{"compound": "brookite TiO2", "system": "O self-interstitial (O_i), in the growth that favours it most", "method": "r²SCAN with HSE06 band edges", "remark": "further charges may be stable", "formation energy at the VBM for charge state +1 [eV]": 1.84, "formation energy at the VBM for charge state 0 [eV]": 2.89, "formation energy at the VBM for charge state -1 [eV]": 6.29}
{"compound": "Ti3O3N2", "space_group": "Cmcm", "system": "Ti-site Cr (Cr_Ti), site 8f at 0 0.14 0.55, in equilibrium with the phases into which the crystal would decompose", "method": "r²SCAN with HSE06 band edges", "formation energy at the VBM for charge state +2 [eV]": -0.51, "formation energy at the VBM for charge state 0 [eV]": 1.17, "formation energy at the VBM for charge state -1 [eV]": 2.53}
{"compound": "La3CuSnSe7", "space_group": "P6_3", "system": "La-site Er (Er_La), in the growth that favours it most", "method": "r²SCAN+rVV10 with HSE06 band edges", "remark": "further charges may be stable", "formation energy at the VBM for charge state +2 [eV]": 0.91, "formation energy at the VBM for charge state +1 [eV]": 0.28, "formation energy at the VBM for charge state 0 [eV]": 0.34, "formation energy at the VBM for charge state -3 [eV]": 6.50}
{"compound": "ordered In0.5Al0.5Sb", "space_group": "P-4m2", "system": "Al self-interstitial (Al_i), in the growth that favours it most", "method": "r²SCAN+rVV10 with HSE06 band edges", "remark": "further charges may be stable", "formation energy at the VBM for charge state +2 [eV]": 1.52, "formation energy at the VBM for charge state 0 [eV]": 2.97}
{"compound": "ordered Hf0.5Zr0.5O2", "space_group": "P2_1", "system": "Zr-site Al (Al_Zr), in the growth that favours it most", "method": "r²SCAN with HSE06 band edges", "remark": "further charges may be stable", "formation energy at the VBM for charge state +1 [eV]": 1.45, "formation energy at the VBM for charge state 0 [eV]": 2.70, "formation energy at the VBM for charge state -1 [eV]": 3.79}
{"compound": "InAlTe3", "space_group": "Cc", "system": "F on Te's site, site 4a at 0.39 0.43 0.65, in the growth that favours it most", "method": "r²SCAN+rVV10 with HSE06 band edges", "formation energy at the VBM for charge state +1 [eV]": 0.98, "formation energy at the VBM for charge state 0 [eV]": 1.59, "formation energy at the VBM for charge state -1 [eV]": 2.20}